{"compound": "Cu2NpSb2O4Se2", "space_group": "C2/m, #12", "method": "r2SCAN shifted to the HSE06 gap", "long-wavelength limit of the optical refractive index n_∞": 2.92, "high-frequency relative permittivity": 8.51, "optical constant n at 589 nm": 3.30, "Δn(λ → ∞)": 0.503, "optical anisotropy Δn (589 nm)": 0.728, "photon energy at which the direct absorption coefficient reaches 1 μm⁻¹ [eV]": 1.57}
{"compound": "Sr2ScTaS6", "space_group": "P21/c", "method": "r2SCAN shifted to the HSE06 gap", "long-wavelength limit of the optical refractive index n_∞": 2.90, "high-frequency relative permittivity": 8.42, "optical constant n at 589 nm": 3.92, "Δn(λ → ∞)": 0.056, "optical anisotropy Δn (589 nm)": 0.138, "photon energy at which the direct absorption coefficient reaches 1 μm⁻¹ [eV]": 1.79}
{"compound": "CdRhTeO6", "space_group": "P-31c, #163", "method": "r2SCAN shifted to the HSE06 gap", "long-wavelength limit of the optical refractive index n_∞": 2.55, "high-frequency relative permittivity": 6.53, "Δn(λ → ∞)": 0.483, "optical anisotropy Δn (589 nm)": 2.396, "photon energy at which the direct absorption coefficient reaches 1 μm⁻¹ [eV]": 1.70}
{"compound": "SrBi2Se4", "space_group": "R-3m, #166", "method": "r2SCAN shifted to the HSE06 gap+SOC", "long-wavelength limit of the optical refractive index n_∞": 3.56, "high-frequency relative permittivity": 12.7, "optical constant n at 589 nm": 3.96, "Δn(λ → ∞)": 0.417, "optical anisotropy Δn (589 nm)": 0.147, "photon energy at which the direct absorption coefficient reaches 1 μm⁻¹ [eV]": 0.70}
{"compound": "Rb2NbCl5F", "space_group": "I4mm, #107", "method": "r2SCAN+rVV10 shifted to the HSE06 gap", "long-wavelength limit of the optical refractive index n_∞": 1.75, "high-frequency relative permittivity": 3.07, "optical constant n at 589 nm": 1.80, "Δn(λ → ∞)": 0.017, "optical anisotropy Δn (589 nm)": 0.022, "photon energy at which the direct absorption coefficient reaches 1 μm⁻¹ [eV]": 3.11}
{"compound": "CuV3O8", "space_group": "P-1, #2", "method": "r2SCAN shifted to the HSE06 gap", "long-wavelength limit of the optical refractive index n_∞": 2.30, "high-frequency relative permittivity": 5.27, "optical constant n at 589 nm": 2.50, "Δn(λ → ∞)": 0.201, "optical anisotropy Δn (589 nm)": 0.299, "photon energy at which the direct absorption coefficient reaches 1 μm⁻¹ [eV]": 2.59}
{"compound": "C6H12PN3", "space_group": "R3m, #160", "method": "r2SCAN+rVV10 shifted to the HSE06 gap", "long-wavelength limit of the optical refractive index n_∞": 1.75, "high-frequency relative permittivity": 3.06, "optical constant n at 589 nm": 1.77, "Δn(λ → ∞)": 0.039, "optical anisotropy Δn (589 nm)": 0.043, "V-number": 41}
{"compound": "SeS2", "space_group": "C2, #5", "method": "r2SCAN+rVV10 shifted to the HSE06 gap", "long-wavelength limit of the optical refractive index n_∞": 2.56, "high-frequency relative permittivity": 6.57, "optical constant n at 589 nm": 2.80, "Δn(λ → ∞)": 0.708, "optical anisotropy Δn (589 nm)": 0.866, "photon energy at which the direct absorption coefficient reaches 1 μm⁻¹ [eV]": 2.70}
{"compound": "CaAg2Te2", "space_group": "P-3m1", "method": "r2SCAN+rVV10 shifted to the HSE06 gap", "long-wavelength limit of the optical refractive index n_∞": 2.81, "high-frequency relative permittivity": 7.90, "optical constant n at 589 nm": 3.24, "Δn(λ → ∞)": 0.109, "optical anisotropy Δn (589 nm)": 0.353, "photon energy at which the direct absorption coefficient reaches 1 μm⁻¹ [eV]": 1.95}
{"compound": "Sm6WO12", "space_group": "R-3, #148", "method": "r2SCAN shifted to the HSE06 gap", "long-wavelength limit of the optical refractive index n_∞": 2.04, "high-frequency relative permittivity": 4.16, "optical constant n at 589 nm": 2.09, "Δn(λ → ∞)": 0.040, "optical anisotropy Δn (589 nm)": 0.043, "V-number": 30}
{"compound": "WMo2O8", "space_group": "C2/m", "method": "r2SCAN+U+rVV10 shifted to the HSE06 gap", "long-wavelength limit of the optical refractive index n_∞": 3.39, "high-frequency relative permittivity": 11.5, "optical constant n at 589 nm": 1.41, "Δn(λ → ∞)": 0.895, "optical anisotropy Δn (589 nm)": 1.291, "photon energy at which the direct absorption coefficient reaches 1 μm⁻¹ [eV]": 0.60}
{"compound": "Cs2ZnTiS4", "space_group": "Fddd", "method": "r2SCAN+rVV10 shifted to the HSE06 gap", "long-wavelength limit of the optical refractive index n_∞": 2.05, "high-frequency relative permittivity": 4.18, "optical constant n at 589 nm": 2.14, "Δn(λ → ∞)": 0.123, "optical anisotropy Δn (589 nm)": 0.152, "V-number": 15}